Calculated properties

Calculations on Bi6ZnO8(SO4)2 in C2 with DFT-r2SCAN (remark: signs depend on the cell's orientation) yield an optical-phonon contribution to the Pockels tensor element r32 of 1.87 pm/V, an optical-phonon contribution to the Pockels tensor element r43 of 1.43 pm/V, an optical-phonon contribution to the Pockels tensor element r22 of 1.19 pm/V, an optical-phonon contribution to the Pockels tensor element r61 of 0.79 pm/V, an optical-phonon contribution to the Pockels tensor element r52 of -0.21 pm/V and an optical-phonon contribution to the Pockels tensor element r63 of 0.26 pm/V.

With r2SCAN and r2SCAN+rVV10, we obtain for beta-KBiP₂Se₆ (remark: signs depend on the cell's orientation) an optical-phonon contribution to the Pockels tensor element r22 of -23.1 pm/V, an optical-phonon contribution to the Pockels tensor element r12 of -7.57 pm/V, an optical-phonon contribution to the Pockels tensor element r61 of -6.72 pm/V, an optical-phonon contribution to the Pockels tensor element r52 of 6.00 pm/V, an optical-phonon contribution to the Pockels tensor element r41 of 2.09 pm/V and an optical-phonon contribution to the Pockels tensor element r43 of 0.21 pm/V.

Calculations on TlNO₂ in P3₁21, #152 with DFT-r2SCAN (remark: signs depend on the cell's orientation) yield an optical-phonon contribution to the Pockels tensor element r41 of -2.94 pm/V and an optical-phonon contribution to the Pockels tensor element r11 of 1.20 pm/V.

With DFT-r2SCAN, we obtain for Ta₄Ir₅Sb₅ (tantalum iridium antimonide) in I4̄, #82 (remark: signs depend on the cell's orientation) an optical-phonon contribution to the Pockels tensor element r41 of 0.40 pm/V, an optical-phonon contribution to the Pockels tensor element r63 of 0.37 pm/V, an optical-phonon contribution to the Pockels tensor element r51 of -0.26 pm/V and an optical-phonon contribution to the Pockels tensor element r13 of -0.20 pm/V.

Calculations on hexagonal BaI₂ with r2SCAN and r2SCAN+rVV10 (remark: signs depend on the cell's orientation) yield an optical-phonon contribution to the Pockels tensor element r11 of 0.55 pm/V.

With r2SCAN and r2SCAN+rVV10, we obtain for ordered Mg₀.₅Zn₀.₅Se in Pmc2₁, #26 (remark: signs depend on the cell's orientation) an optical-phonon contribution to the Pockels tensor element r33 of 0.30 pm/V, an optical-phonon contribution to the Pockels tensor element r42 of -0.08 pm/V, an optical-phonon contribution to the Pockels tensor element r23 of -0.13 pm/V, an optical-phonon contribution to the Pockels tensor element r13 of -0.03 pm/V and an optical-phonon contribution to the Pockels tensor element r51 of -0.11 pm/V.

With DFT-r2SCAN, we obtain for Y₃AlO₆ (yttrium aluminum oxide) in Cmc2₁, #36 (remark: signs depend on the cell's orientation) an optical-phonon contribution to the Pockels tensor element r23 of -0.93 pm/V, an optical-phonon contribution to the Pockels tensor element r33 of 0.59 pm/V, an optical-phonon contribution to the Pockels tensor element r51 of -0.63 pm/V, an optical-phonon contribution to the Pockels tensor element r13 of -0.41 pm/V and an optical-phonon contribution to the Pockels tensor element r42 of -0.19 pm/V.

Calculations on CaMo₂O₇ (calcium molybdenum oxide) in P2₁, #4 with DFT-r2SCAN (remark: signs depend on the cell's orientation) yield an optical-phonon contribution to the Pockels tensor element r61 of 0.98 pm/V, an optical-phonon contribution to the Pockels tensor element r43 of -0.84 pm/V, an optical-phonon contribution to the Pockels tensor element r12 of 0.53 pm/V, an optical-phonon contribution to the Pockels tensor element r63 of 0.55 pm/V, an optical-phonon contribution to the Pockels tensor element r22 of 0.47 pm/V and an optical-phonon contribution to the Pockels tensor element r41 of -0.43 pm/V.

Calculations on ordered MgSn₀.₅Si₀.₅P₂ in I4̄, #82 with DFT-r2SCAN (remark: signs depend on the cell's orientation) yield an optical-phonon contribution to the Pockels tensor element r63 of -0.32 pm/V, an optical-phonon contribution to the Pockels tensor element r41 of -0.22 pm/V, an optical-phonon contribution to the Pockels tensor element r51 of -0.04 pm/V and an optical-phonon contribution to the Pockels tensor element r13 of -0.15 pm/V.